Computed values

Calculations on Be3Te4Zn (R3m) with r2SCAN+rVV10 yield a cell volume (hexagonal axes, 24 atoms) of 571.4 Å³.
With rVV10, we obtain for PtS3Se3Sn2 (Cm) a unit cell volume (Z = 2) of 426.5 Å³.
Calculations on As4PdSr3 (Immm) with SOGGA yield a volume of the unit cell (Z = 2) of 419.3 Å³.
With r2SCAN+D3(BJ)-ATM, we obtain for AgH5Rb4 (R-3m) a unit cell volume (hexagonal axes) of 640.7 Å³ and a number of atoms in the cell of 30.
With r2SCAN+rVV10, we obtain for Cu3Sn4 (C2/m) a cell volume V of 271.3 Å³ and a number of atoms in the cell of 14.
Calculations on B6HfTi2 (P6/mmm) with r2SCAN yield a unit-cell volume (9 atoms) of 80.82 Å³.
With r2SCAN+rVV10, we obtain for vacancy-ordered double perovskite Br6Rb2Te (Fm-3m) a cell volume V (36 atoms) of 1226 Å³.
Calculations on Ca2In (Pnma) with PET-OMAD-S (machine-learned potential) yield a unit cell volume (Z = 4) of 368.6 Å³.
Calculations on AuGaSe2 (P42/m) with SevenNet-0 (machine-learned potential) yield a unit-cell volume of 274.0 Å³, a number of atoms in the cell of 8 and a volume per atom of 34.25 Å³.
With SevenNet-l3i5 (machine-learned potential), we obtain for CdHgSeTe (Pmm2) a volume of the conventional unit cell (4 atoms) of 134.0 Å³.
Calculations on TaPt2Cu (Pmmm) with EAM (force field) yield a unit cell volume of 58.48 Å³ and a number of formula units Z of 1.
Calculations on Ga2NP (R3m) with r2SCAN yield a conventional cell volume (hexagonal axes) of 187.5 Å³, a number of formula units Z of 3 and a volume per atom of 15.62 Å³.
Calculations on AgAsSr2 (Fm-3m) with PET-MAD-S 1.6 (machine-learned potential) yield a volume of the unit cell (16 atoms) of 451.4 Å³.
With HSE06, we obtain for BaBiSr (P4/nmm) a unit cell volume (6 atoms) of 257.7 Å³ and a volume per atom of 42.94 Å³.
Calculations on C2SiZr (P63mc) with PBE yield a unit-cell volume (8 atoms) of 107.5 Å³.
With HSE03, we obtain for AgGaTe2 (R3m) a cell volume (hexagonal axes, Z = 3) of 379.3 Å³.